## Al<sub>7</sub>NiTi<sub>4</sub> (Immm, No. 71), neutral boron interstitial (B<sub>i</sub>), 36-atom cell, from the pure elements
vdW-DF3-opt2 results
remark: doubtful: it includes the strain energy of another functional's geometry
E<sub>form</sub>: 0.42 eV

## As (Cmce)
r²SCAN with spin–orbit coupling results
remark: The undoped crystal's own electrons and holes change the coefficient by 10 μV/K or more up to 10¹⁹ per cm³ at 300 K, up to 10¹⁹ at 600 K and up to 10²⁰ at 900 K, and the second set's often at heavier doping and lower temperature too. Those values, of which some even have their sign reversed, hang on the gap, and on giving electrons and holes the same relaxation time. r2SCAN usually makes a gap too narrow. HSE06 gives these bands a gap of 0.28 eV
intrinsic σ/τ along c at 300 K: 0.78 ×10¹⁸ per Ω m s
intrinsic σ/τ along c at 600 K: 2.3 ×10¹⁸ per Ω m s
intrinsic σ/τ along c at 900 K: 4.4 ×10¹⁸ per Ω m s

## NbO<sub>4</sub>Sn (Cm, No. 8), hydrogen interstitial (H<sub>i</sub>)
r²SCAN, against HSE06's band edges results
donor energy level below the bottom of the conduction band: 0.36 eV
deepest defect level measured from the nearest band edge: 0.36 eV
acceptor ionisation energy (E<sub>A</sub> − E<sub>V</sub>): 1.62 eV
formation energy of H_i⁺ at the VBM: -0.24 eV

## BaBiHMg (P3m1, No. 156)
r²SCAN shifted to the HSE06 gap with spin–orbit coupling results
ordinary index n<sub>o</sub> at 589 nm (E ⊥ c): 4.11
c-axis refractive index at 589 nm: 3.56

## CsGaTe<sub>2</sub> (C2, No. 5)
PBEsol results
harmonic average of the effective mass of holes over crystal directions: 0.540 m_e
G<sub>VRH</sub>: 4.29 GPa
Hill-averaged Young's modulus: 11.28 GPa
ν<sub>H</sub>: 0.316
longitudinal wave speed c<sub>L</sub> in a polycrystal: 1.954 km/s

## FeSn<sub>4</sub> (P4/mmm, No. 123)
PBEsol+DMFT at 600 K with a fixed double counting results
magnetic-ion share of the DMFT DOS at the gap edge where that share is smaller (0 if gapless or if a wide band sets the gap): 0.00 %
DMFT average long-lived local moment per Fe atom: 1.28 Bohr magnetons

## Co2Cu2In2BiSb (P1), P1 order with 50% unlike pairs
r2SCAN results
volume: 17.2 A^3/atom

## ISeV (I-4m2, No. 119)
r²SCAN+rVV10 results
computed min. direct gap: 0.74 eV
bandgap calculated with spin–orbit coupling (SOC): 0.67 eV